{"compound": "Hf2SnSSe5", "space_group": "Cm", "method": "r2SCAN+D3(BJ)", "lowest optical phonon frequency at Γ (imaginary shown as negative) [cm-1]": 46.26}
{"compound": "HfTlS2F", "space_group": "P21/m, No. 11", "system": "neutral V_S (2-fold site), 30 atoms per supercell, pure elements as reference", "method": "PBEsol", "formation enthalpy [eV]": 3.5}